Calculated properties

Formula & Symmetry & System & Functional & Remark & Result \\
\hline
diamond-cubic germanium & Fd-3m, #227 & F interstitial neighboring the F interstitial & r²SCAN & - & (2-/0) defect level above the top of the valence band 0.48 eV \\
SmFe4B & P6/mmm & - & r²SCAN & 4f moments left out & magnetization M 1.41 μB per atom \\
Ti$_{2}$LuYO$_{7}$ & C2, #5 & - & MACE-MPA-0 (machine-learned potential) & - & lowest zone-center optical phonon frequency (negative if imaginary) 105.5 cm⁻¹ \\
YLa$_{6}$S$_{8}$ & I4/mmm, #139 & neutral Y on the La site, 30-atom supercell, referenced to the pure elements & r²SCAN & - & defect formation energy 0.39 eV \\
Sr₃AsIBr₂ & P4/mmm, No. 123 & - & GGA-PBEsol & - & θ$_{D}$ from elastic constants 213.8 K \\
rock-salt yttrium(III) phosphide & - & neutral Y self-interstitial, 32-atom supercell & r²SCAN & - & maximum host-atom displacement 0.429 angstrom \\
C$_{14}$H$_{18}$ClNO$_{3}$ & P-1, #2 & - & r2SCAN+rVV10 & - & C 2p orbital occupancy per atom 2.7; barycentre of the filled part of the C 2p band referenced to the valence band edge E$_{v}$ -5.71 eV; H 1s orbital occupancy per atom 0.7; barycentre of the filled part of the H 1s band referenced to the valence band edge E$_{v}$ -5.94 eV; O 2p orbital occupancy per atom 4.4; barycentre of the filled part of the O 2p band referenced to the valence band edge E$_{v}$ -4.90 eV \\
Mo2O5 & Pmmn & - & r2SCAN+U+rVV10 & - & ΔE$_{hull}$ 63 meV atom⁻¹; crystal density 4.75 g/cm^3 \\
FeCu$_{3}$S$_{4}$ & I-42m, #121 & - & r²SCAN & - & bulk modulus B 85 GPa \\
MgHg$_{2}$CdTe$_{4}$ & I-4, #82 & - & GGA-PBEsol & - & lowest zone-center optical phonon frequency (negative if imaginary) 24.57 cm⁻¹ \\
CrNiRu & P21/m & - & r²SCAN & - & electronic density of states at the Fermi level N(E$_{F}$) 0.86 per eV per atom \\
Sn$_{3}$Mg$_{5}$Cs$_{2}$ & I4/mmm, #139 & - & r²SCAN & - & Cs 5p orbital occupancy per atom 6.0; Cs 5p-band center vs. E$_{F}$ (occupied states) -10.27 eV; Sn 5s orbital occupancy per atom 1.7; Sn 5s-band center vs. E$_{F}$ (occupied states) -7.15 eV; Sn 5p orbital occupancy per atom 4.3; Sn 5p-band center vs. E$_{F}$ (occupied states) -1.88 eV \\
cubic NiAl (110) on a trigonal Ge$_{2}$Sb$_{2}$Te$_{5}$ (0001) substrate & - & - & r2SCAN+rVV10 with HSE06 band edges & this method failed a lab check: a barrier's change between two metals on one substrate & n-type barrier height 0.03 eV; p-type barrier height 0.31 eV \\
ordered Hg$_{0.5}$Zn$_{0.5}$S & P-4m2, #115 & hole carriers & HSE06+SOC & - & Seebeck coefficient at 600 K and a carrier concentration of 1e+18 cm⁻³ 621 μV/K; Seebeck coefficient at 600 K and a carrier concentration of 1e+19 cm⁻³ 424 μV/K; Seebeck coefficient at 600 K and a carrier concentration of 1e+20 cm⁻³ 234 μV/K; Seebeck coefficient at 600 K and a carrier concentration of 1e+21 cm⁻³ 99 μV/K \\
wurtsalt ZnZrN2 & P3m1 & - & AMSET without the carriers' screening of phonons (r2SCAN's bands fitted to HSE06's, with spin-orbit coupling) & - & hole mobility at 600 K (AMSET) 21 cm²/(V s); AMSET-calculated p-type power factor maximized over carrier concentration at 600 K 9.5 μW/(cm K²); AMSET-predicted Seebeck coefficient α at n$_{h}$ = 10¹⁹ cm⁻³ and T = 600 K 362 μV/K; p-type zT_max at 600 K for an assumed κ$_{lat}$ 0.42; AMSET hole mobility along the second-best axis at 600 K 27 cm²/(V s); hole POP scattering rate at 600 K (undoped crystal) 119.8 per ps \\
C$_{23}$H$_{32}$O$_{6}$ & P1, #1 & - & r2SCAN+rVV10 & - & computed lowest direct bandgap 3.52 eV \\